DFT results

Crystal & Space group & Method & p-type Fermi-level pinning energy above the valence-band maximum [eV] \\
\hline
zirconium tin oxide Zr$_{3}$SnO$_{8}$ & P2, #3 & the study of doping limits (r²SCAN, against HSE06's band edges) & 1.30 \\